DFT-r2SCAN run on orthorhombic Pt₂B in #62 finished: V_zz at the B nucleus = -0.68 ×10²¹ V/m², EFG asymmetry parameter η at the B site = 0.54, magnitude of C_Q(B) = 0.668 MHz, max. NQR freq. (B) = 0.350 MHz
DFT-PBEsol run on cubic GaNiPtRh in #216, (110) facet, thickness t = 8.4 Å finished: mean nearest-neighbour (NN) spacing = 2.526 Å, z_max − z_min of the slab's atomic positions = 6.516 Å, min. internuclear distance = 2.494 Å
DFT-r2SCAN run on rhombohedral Pd₂Ca₃ in #148 finished: reflectance at 450 nm = 45 %, reflectance at 550 nm = 52 %, reflectance at 633 nm = 62 %, reflectance at 650 nm = 63 %
HSE06+SOC run on Ba2GeP2 in P21/c finished: Seebeck coefficient S (undoped, DOS scattering, 600 K) = -521 μV K⁻¹, Seebeck coefficient S (undoped, DOS scattering, 900 K) = -407 μV K⁻¹
PBEsol+SOC run on orthorhombic AuY₂ in #62 finished: λ = 0.45, Σλ_ν/λ for the three lowest phonon branches (ν = 1–3) = 14 %, superconducting transition temperature = 0.43 K, T_c (anisotropic) = 0.52 K, McMillan T_c = 0.51 K, Allen-Dynes superconducting critical temperature = 0.52 K
DFT-PBEsol run on rhombohedral LaNa₂KI₆ in #146, +1% (0001) biaxial strain finished: ε_s = 7
DFT-r2SCAN run on trigonal Ni₉Pd₂Li in #164 finished: theoretical E_g = 0.0 eV
r2SCAN+U run on monoclinic CoAc₂CeO₆ in #14 finished: mean Bader effective charge Q_B of Ce = 2.26 e, mean Bader effective charge Q_B of Co = 1.39 e, mean Bader effective charge Q_B of Ac = 2.26 e, mean Bader effective charge Q_B of O = -1.36 e
DFT-r2SCAN run on Y3IrPd2 in Cmmm, 193Ir Mössbauer spectrum finished: isomeric shift of iridium referred to Ir metal = 1.97 mm/s
r2SCAN shifted to the HSE06 gap run on monoclinic Sr₂BaF₈ in #8 finished: refractive index at 589 nm for light polarized at 45° to a = 1.49, refractive index n along [010] at λ = 589 nm = 1.71, refractive index at 589 nm at 39° to the c axis = 1.75
HISS+SOC run on trigonal Al₃GaN₃P in #156 finished: theoretical E_g = 0.0 eV
r2SCAN with HSE06 band edges run on CuS on Ge(111) (remark: this method failed its lab check) finished: n-type Schottky barrier height = 0.52 eV, p-type Schottky barrier height = 0.13 eV
r2SCAN+rVV10 run on Cs2PtI4Br2 in I4/mmm finished: distance to the convex hull = 9 meV per atom, cohesive energy of the solid = 2.88 eV atom⁻¹, mass per unit volume = 5.45 g cm⁻³, formation enthalpy with spin-orbit coupling = -1.039 eV atom⁻¹
DFT-PBEsol run on CeZnPO in R-3m, -0.75% biaxial strain in the (10-10) plane finished: near-Fermi-level density of states (DOS, window half-width ≈ 0.2 eV) = 1.373 states/eV per atom, near-E_F spin polarization = 90.45 %, maximum spin magnetic moment on a single atom = 0.836 μB, strain energy = 1.318 meV per atom, mean in-plane stress σ_∥ (positive = tensile) = -1.491 GPa
DFT (LDA) run on monoclinic AgPtO₂ in #12, point defect Ir_Pt, substitution level 1/6 (remark: doubtful) finished: total spin moment m_s of the cell = 0.265 μB, maximum spin magnetic moment on a single atom = 0.115 μB
sX-LDA run on SnGeS4 in I-4, +3% biaxial strain in the (100) plane finished: average volume per atom = 25 Å^3/atom
DFT-r2SCAN run on monoclinic AgLa₅Te₄ in #12, (312̄) facet finished: surface energy per unit area = 0.5 J/m^2
DFT-HSE06 run on NiPtAg2O4 in P2/m, +3% uniaxial strain along [010], other dimensions held finished: mean nearest-neighbour (NN) spacing = 2.013 Å, shortest center-to-vertex distance in the Ni coordination polyhedron = 1.916 Å, longest Ni bond length in the first coordination shell = 1.916 Å
r2SCAN+rVV10 run on monoclinic VMnSe₄ in #12 finished: theoretical E_g = 0.0 eV
r2SCAN+rVV10 with HSE06 band edges run on monoclinic C₆H₄CsNO₃ in #14, point defect Va_N finished: number of unpaired electrons (q = +1) = 0.00, number of unpaired electrons (q = 0) = 1, number of unpaired electrons (q = -1) = 0.00
DFT-r2SCAN run on monoclinic AuPt₄P in #15 finished: distance between the nearest platinum and phosphorus atoms = 2.27 Å, distance between the nearest platinum and gold atoms = 2.81 Å
r2SCAN+rVV10 run on monoclinic C₄₈H₂₆S₂ in #5 finished: m_h at 2° to [100] = 1.6 m_e, hole effective mass along [010] = 1.8 m_e
DFT-PBEsol run on monoclinic SnZnNa₂SeS₃ in #8 finished: formation energy per atom = -0.8 eV atom⁻¹
DFT-r2SCAN run on monoclinic UAl₂O₆ in #12 finished: electron effective mass = 7.50 m_e